compound	symmetry	case	method	remark	result	measured
NiAs-type CoSb	P63/mmc	-	r2SCAN	-	mean Bader basin volume V_Bader of Co 12.6 Å^3; mean Bader basin volume V_Bader of Sb 20.9 Å^3	-
film of Ti2Pd3 on SiGe(110)	-	-	r2SCAN with HSE06 band edges	this method failed its lab check	Schottky barrier height for electrons 0.69 eV; Schottky barrier height for holes 0.34 eV	-
amorphous SiCaOx (Si:Ca = 85:15)	-	-	r2SCAN+rVV10	a learned potential made the glass	harmonic specific heat at 500 K 0.949 J g⁻¹ K⁻¹; harmonic specific heat at 600 K 1.01 J g⁻¹ K⁻¹	-
V3Fe	Pm-3n	-	PBEsol	-	lowest q = 0 optical phonon frequency ν_opt (minus sign if imaginary) 183.8 1/cm	-
CrSeI	Cmcm	-	r2SCAN+rVV10	-	effective hole mass in the layer plane 0.26 mₑ; hole DOS effective mass 0.98 mₑ; effective density of states in the valence band at 300 K 2.4e+19 per cm³; VB1–VB2 splitting in the spin channel of the VBM 0.00 eV; absolute energy difference between the majority- and minority-spin VBMs 0.07 eV	-
rock-salt KBr	Fm-3m	-	r2SCAN and r2SCAN+rVV10	-	high-frequency dielectric constant ε_∞ 2.48; ionic part of the relative permittivity 2.08; optical index n 1.58; optical anisotropy Δn 0.000; sub-bandgap reflectance 0.050; α_el 5.52 Å³ per formula unit	electronic permittivity 2.33 (NaCl structure, square of refractive index), refractive index 1.52 (mid-IR optics)
F-43m AlP(110) on I-42d CuGaS2(110), fit 4	-	-	r2SCAN+rVV10 with dielectric-dependent hybrid r2SCAN band edges	this method missed its lab check	hole barrier from AlP into CuGaS2 -0.22 eV; electron barrier from CuGaS2 into AlP 0.04 eV	-
Ag2Nb4O11	R3c	-	r2SCAN	-	strongest infrared line wavenumber 156 1/cm; band strength A of the most intense IR absorption 3237 km/mol; IR intensity summed over all modes 30934 km/mol; maximum polar-mode LO frequency ω_LO 868 1/cm	-
Ca2P2S6	P2_1/c	negative charge carriers (e⁻)	r2SCAN + spin-orbit coupling	-	Seebeck coefficient at 600 K and a carrier concentration of 1e+18 cm⁻³ -728 uV/K; Seebeck coefficient at 600 K and a carrier concentration of 1e+19 cm⁻³ -530 uV/K; Seebeck coefficient at 600 K and a carrier concentration of 1e+20 cm⁻³ -334 uV/K; Seebeck coefficient at 600 K and a carrier concentration of 1e+21 cm⁻³ -152 uV/K	-
CuZnGa4	I4/mcm	-	r2SCAN	-	V_zz(Cu) -0.57 ×10²¹ V/m²; EFG asymmetry (Cu) 0.00; magnitude of the Cu quadrupole coupling constant 3.01 MHz; position of the highest-frequency peak in the copper NQR spectrum 1.51 MHz; V_zz(Zn) -4.76 ×10²¹ V/m²; EFG asymmetry (Zn) 0.00	-
Sc3CoZn	Fmmm	-	r2SCAN	-	atomic volume 18.5 Å^3/atom	-
MnCuGaAl	Pmmm	-	r2SCAN	-	spectral extent of optical hyperbolicity 0.00 eV; avg. Im ε_inter for λ from 800 to 2500 nm 17	-
Ti2NiLi5	I4/mmm	-	HISS	-	density of states N(E) averaged over approximately E_F ± 0.2 eV 0.521 states/eV per atom	-
amorphous SiO2/HfO2 with an oxide layer of 50% Ba and 50% Cs	-	-	r2SCAN	a learned potential made the glass	increase in total thickness (Δd) 3.54 angstrom; formation energy per cation from the crystalline oxide -1.50 eV	-
BaZn2	Imma	-	r2SCAN	-	stiffness matrix element C44 8.6 GPa; stiffness matrix element C55 8.5 GPa; stiffness matrix element C66 3.3 GPa	-
Sc4Mg3Rh	P4/mmm	-	r2SCAN	-	average Bader charge of Sc 1.07 e; average Bader charge of Mg -0.57 e; average Bader charge of Rh -2.57 e	-
In2BP3O12	P6_3/m	-	r2SCAN	-	low-frequency dielectric constant 6.2	-
amorphous Ge–Si–As–Te (5 at.% Ge, 5 at.% Si, 5 at.% As and 85 at.% Te)	-	-	HSE06	a learned potential made the glass	calculated band gap excluding tail states 1.288 eV	-
Hf2ZrTiN	P4/mmm	-	r2SCAN	-	ratio of absorption cross-section to particle volume for a small sphere suspended in water at wavelengths of 400 to 700 nm 14 μm²/μm³; ratio of absorption cross-section to particle volume for a small sphere suspended in water at wavelengths of 700 to 1350 nm 5.8 μm²/μm³	-
wurtz-stannite Cu2HgSiS4(010) grown on tetragonal CuGaS2(101)	-	-	r2SCAN+rVV10	-	work per unit area to separate the interface into two free surfaces 0.307 J m-2; shortest nearest-neighbour distance across the interface 2.23 angstrom; interface dipole barrier -0.203 eV	-
AgAl8	I4/mmm	-	r2SCAN	-	L* (CIELAB colour) 94; a* value 0.00; CIELAB b* -1; C* 1	-
C14H8Cl2N2O	P-1	-	r2SCAN+rVV10 shifted to the HSE06 gap	-	refractive index in the long-wavelength limit 1.89; high-frequency dielectric constant ε_∞ 3.57; optical constant n at 589 nm 1.96; Δn(λ → ∞) 0.577; optical birefringence at 589 nm 0.667; Abbe number (ν_d) 17	-
C5H9Br3O2	P2_1/m	-	r2SCAN+rVV10	-	average Bader charge of C 0.36 e; average Bader charge of H 0.05 e; average Bader charge of O -1.11 e; average Bader charge of Br -0.02 e	-
PdTe5	P2/m	-	PBEsol+DMFT at 600 K with a fixed double counting	-	smaller of the magnetic-ion shares of the valence and conduction band edge states in DMFT, taken as 0 when no gap exists or a wide band sets it 0.00 %	-
CuZn2GeSe4	I-42m	-	r2SCAN	-	unscreened Drude plasma energy 2.04 eV; unscreened plasma energy (minimum over polarisation directions) 1.07 eV; lowest plasmon energy 0.70 eV; onset of interband transitions 0.89 eV; width of the transparency window above the plasmon 0.19 eV; solar absorptance α_s (opaque) 73 %	-
FeRuIrGe	F-43m	-	r2SCAN	-	Fe 3d orbital occupancy per atom 6.5; occupied Fe 3d band center relative to the Fermi level -4.36 eV; Ru 4d orbital occupancy per atom 7.6; occupied Ru 4d band center relative to the Fermi level -3.25 eV; Ir 5d orbital occupancy per atom 8.1; occupied Ir 5d band center relative to the Fermi level -4.06 eV	-
Ca2Zn3In	Cm	-	r2SCAN	-	stiffness matrix element C46 6.4 GPa	-
MgScInCl6	P-31c	-	r2SCAN+rVV10	-	position of the highest-frequency peak in the chlorine NQR spectrum 5.40 MHz	-
SrAgCu	P-6m2	(11-20) facet, 8.9 Å film	PBEsol	-	surface energy σ 0.88 J m-2	-
MgAuGa	P-62m	-	r2SCAN	-	pressure coefficient dω/dp of the highest optical phonon 4.9 cm-1/GPa; Grüneisen constant of the highest-frequency vibration 1.68; minimum of −∂ln ω_i/∂ln V over modes with ω_i ≥ 50 cm-1 1.5; modulus of volume elasticity 83 GPa	-
LiBa2ReN4	P2_1/m	interstitial Re (Re(i))	r2SCAN with HSE06 band edges	-	(+/0) CTL above the VBM 1.96 eV; (+/0) CTL below the CBM 0.86 eV	-
Ca2NCl	R-3m	holes	HSE06 + spin-orbit coupling	The holes are so heavy that they may hop rather than move in bands, which the calculation assumes	Seebeck coefficient at 900 K and a carrier concentration of 1e+18 cm⁻³ 931 uV/K; Seebeck coefficient at 900 K and a carrier concentration of 1e+19 cm⁻³ 732 uV/K; Seebeck coefficient at 900 K and a carrier concentration of 1e+20 cm⁻³ 534 uV/K; Seebeck coefficient at 900 K and a carrier concentration of 1e+21 cm⁻³ 335 uV/K	-